Simulation summary

* Hg2NiPoO6 in R-3: r²SCAN+U calculated band gap including spin-orbit coupling 0.00 eV
* weberite-type Na₂Te₂O₇: r²SCAN + SOC (remark: The holes are so heavy that they may hop rather than move in bands, which the calculation assumes) intrinsic electrical conductivity in the a direction divided by the relaxation time at 900 K 0.00064 ×10¹⁸ per Ω m s, conductivity-to-relaxation-time ratio (undoped, b direction, 900 K) 0.00080 ×10¹⁸ per Ω m s, intrinsic σ/τ along c at 900 K 0.00059 ×10¹⁸ per Ω m s
* magnesium germanium nitride in Cm, T = 300 K: r²SCAN a-axis lattice thermal conductivity of a single 100 nm grain 22 W/(m·K), phonon thermal conductivity in the b direction inside one 100 nm grain 39 W/(m·K), intragranular κ_lat along the c axis (grain size 100 nm) 18 W/(m·K)
* copper zinc oxide Cu₃ZnO₄ in P4̄3n: r²SCAN calculated Eg^dir 0.83 eV